Calculations on a (112)-oriented surface of orthorhombic ZrRuSi2 (Cmcm, orthorhombic) with r²SCAN yield a work function Φ of 4.38 eV.
Calculations on a (211)-oriented surface of cubic TaW7 (Im-3m, cubic) (terminated by 4 W, with TaW3 beneath) with r²SCAN yield a work function Φ of 4.31 eV.
Calculations on a (110)-oriented surface of tetragonal CrRu2Zn (P4/mmm, tetragonal) (film thickness 6.1 Å) with r²SCAN yield a work function Φ of 4.81 eV.
Calculations on a (0001)-oriented surface of rhombohedral Zr3O (R-3c, rhombohedral) (terminated by 3 Zr, with O beneath) with r²SCAN yield a work function Φ of 4.29 eV.
With r²SCAN, we obtain for a (110)-oriented surface of tetragonal Zr5Te4 (I4/m, tetragonal) (Te-terminated, with Zr beneath) a work function Φ of 3.57 eV.
Calculations on a (100)-oriented surface of tetragonal Au2AgIn (I-4m2, tetragonal) (film thickness 6.1 Å) with PBEsol yield a work function Φ of 4.55 eV.
Calculations on a (110)-oriented surface of tetragonal AgSn4Se5 (I4/m, tetragonal) (film thickness 19.6 Å) with BEEF-vdW yield a work function Φ of 4.76 eV.
With r²SCAN, we obtain for a (01-12)-oriented surface of rhombohedral Ni2AuSn4 (R-3m, rhombohedral) (Sn-terminated, with NiSn beneath) a work function Φ of 4.53 eV.
With r²SCAN, we obtain for a (100)-oriented surface of orthorhombic Rh6AgIn5 (Cmmm, orthorhombic) a work function Φ of 4.58 eV.
With r²SCAN, we obtain for the (0001) surface of TlAgO2 (R-3m) (ending in half a plane of Ag over O) a work function Φ of 4.18 eV.
Calculations on a (11-20)-oriented surface of rhombohedral W4Mo3 (R3m, rhombohedral) (film thickness 6.7 Å) with HSE06 yield a work function Φ of 4.81 eV.
With r²SCAN, we obtain for a (10-14)-oriented surface of rhombohedral Hf2ZrFe9 (R-3m, rhombohedral) a work function Φ of 3.66 eV.
With optB88-vdW, we obtain for a (10-10)-oriented surface of rhombohedral LiInSe2 (R-3m, rhombohedral) (film thickness 11.2 Å) a work function Φ of 5.51 eV.
With r²SCAN, we obtain for a (061)-oriented surface of orthorhombic SmMnSi2 (Cmcm, orthorhombic) a work function Φ of 3.87 eV.
Calculations on a (10-10)-oriented surface of hexagonal GdNiP (P6_3/mmc, hexagonal) (terminated by 0.5 Gd (out of 2 Gd), with Ni (out of NiP), P (out of NiP), 1.5 Gd (out of 2 Gd) and NiP beneath) with r²SCAN yield a work function Φ of 2.86 eV.
Calculations on a (101)-oriented surface of tetragonal Cu2FeSnSe4 (I-42m, tetragonal) (Se-terminated, with Cu beneath) with r²SCAN yield a work function Φ of 6.05 eV.